Calculated properties

PKU-5 (Al4B6O15), at 300 K / r²SCAN / cubic anharmonic force as a percentage of the harmonic force at classical thermal displacements: 11 / percent 4-phonon contribution to τ⁻¹ of heat-carrying phonons: 6 / off-diagonal contribution to lattice thermal conductivity in percent: 3
Gd3BiO3 (C2/m), 600 K / r²SCAN / cubic anharmonic force as a percentage of the harmonic force at classical thermal displacements: 25 / percent 4-phonon contribution to τ⁻¹ of heat-carrying phonons: 14 / off-diagonal contribution to lattice thermal conductivity in percent: 21
BiScSe3 (R3m), at 300 K / r2SCAN+rVV10 / cubic anharmonic force as a percentage of the harmonic force at classical thermal displacements: 19 / percent 4-phonon contribution to τ⁻¹ of heat-carrying phonons: 6 / off-diagonal contribution to lattice thermal conductivity in percent: 2
sulvanite-type copper vanadium telluride (P-43m), 300 K / r2SCAN+rVV10 / cubic anharmonic force as a percentage of the harmonic force at classical thermal displacements: 20 / percent 4-phonon contribution to τ⁻¹ of heat-carrying phonons: 12 / off-diagonal contribution to lattice thermal conductivity in percent: 1
BaGa4O7 (P6_3/m), 600 K / r²SCAN / cubic anharmonic force as a percentage of the harmonic force at classical thermal displacements: 23 / percent 4-phonon contribution to τ⁻¹ of heat-carrying phonons: 11 / off-diagonal contribution to lattice thermal conductivity in percent: 18
sodium metaphosphate (P-1), 300 K / r²SCAN / cubic anharmonic force as a percentage of the harmonic force at classical thermal displacements: 14
La2ScRhO6 (P2_1/c), 300 K / r²SCAN / cubic anharmonic force as a percentage of the harmonic force at classical thermal displacements: 15 / percent 4-phonon contribution to τ⁻¹ of heat-carrying phonons: 5 / off-diagonal contribution to lattice thermal conductivity in percent: 8
K5Pr4Si4O16F (I-4), 300 K / r²SCAN / cubic anharmonic force as a percentage of the harmonic force at classical thermal displacements: 15 / percent 4-phonon contribution to τ⁻¹ of heat-carrying phonons: 6 / off-diagonal contribution to lattice thermal conductivity in percent: 18
SrLaAsSe (R3m), at 300 K / r2SCAN+rVV10 / cubic anharmonic force as a percentage of the harmonic force at classical thermal displacements: 17 / percent 4-phonon contribution to τ⁻¹ of heat-carrying phonons: 14 / off-diagonal contribution to lattice thermal conductivity in percent: 1
CuAlCr4Te8 (F-43m), at 600 K / r2SCAN+rVV10 / cubic anharmonic force as a percentage of the harmonic force at classical thermal displacements: 27 / percent 4-phonon contribution to τ⁻¹ of heat-carrying phonons: 12 / off-diagonal contribution to lattice thermal conductivity in percent: 3
barium tetraphosphate (P-1), 300 K / r²SCAN / cubic anharmonic force as a percentage of the harmonic force at classical thermal displacements: 14
iron indium selenide (I-42m), 300 K / r2SCAN+rVV10 / cubic anharmonic force as a percentage of the harmonic force at classical thermal displacements: 21 / percent 4-phonon contribution to τ⁻¹ of heat-carrying phonons: 14 / off-diagonal contribution to lattice thermal conductivity in percent: 1
NaInSi2O6 pyroxene, 600 K / r²SCAN / cubic anharmonic force as a percentage of the harmonic force at classical thermal displacements: 20 / percent 4-phonon contribution to τ⁻¹ of heat-carrying phonons: 25 / off-diagonal contribution to lattice thermal conductivity in percent: 28
stillwellite-type LaSiBO5 (P3_1), 300 K / r²SCAN / cubic anharmonic force as a percentage of the harmonic force at classical thermal displacements: 13 / percent 4-phonon contribution to τ⁻¹ of heat-carrying phonons: 6 / off-diagonal contribution to lattice thermal conductivity in percent: 10
thorium germanate (I4_1/a), 600 K / r²SCAN / cubic anharmonic force as a percentage of the harmonic force at classical thermal displacements: 20 / percent 4-phonon contribution to τ⁻¹ of heat-carrying phonons: 6 / off-diagonal contribution to lattice thermal conductivity in percent: 10
BaTe3O7 (P2_1/c), 300 K / r²SCAN / cubic anharmonic force as a percentage of the harmonic force at classical thermal displacements: 15 / percent 4-phonon contribution to τ⁻¹ of heat-carrying phonons: 9 / off-diagonal contribution to lattice thermal conductivity in percent: 41